First-principles data

## BeCN2 in #36
r²SCAN results
Debye mean of the sound speeds: 5.53 km/s
highest sound speed in any direction: 16.68 km/s
lowest sound speed in any direction: 1.92 km/s
acoustic impedance of a polycrystal: 30.0 MRayl
least lattice thermal conductivity at 300 K by Cahill's model: 1.85 W/(m K)

## NiAsP7 in #12
r2SCAN+rVV10 results
Debye mean of the sound speeds: 3.84 km/s
highest sound speed in any direction: 7.66 km/s
lowest sound speed in any direction: 2.93 km/s
acoustic impedance of a polycrystal: 20.4 MRayl
least lattice thermal conductivity at 300 K by Cahill's model: 0.91 W/(m K)

## Be3Al3C3N in #160
r²SCAN results
Debye mean of the sound speeds: 7.93 km/s
highest sound speed in any direction: 12.38 km/s
lowest sound speed in any direction: 6.55 km/s
acoustic impedance of a polycrystal: 33.3 MRayl
least lattice thermal conductivity at 300 K by Cahill's model: 1.78 W/(m K)

## NaF in #194
r²SCAN results
Debye mean of the sound speeds: 3.74 km/s
highest sound speed in any direction: 6.64 km/s
lowest sound speed in any direction: 3.20 km/s
acoustic impedance of a polycrystal: 16.7 MRayl
least lattice thermal conductivity at 300 K by Cahill's model: 1.13 W/(m K)

## SrV2O6 in C2/m
r2SCAN+rVV10 results
Debye mean of the sound speeds: 2.16 km/s
highest sound speed in any direction: 6.88 km/s
lowest sound speed in any direction: 0.73 km/s
acoustic impedance of a polycrystal: 15.4 MRayl
least lattice thermal conductivity at 300 K by Cahill's model: 0.79 W/(m K)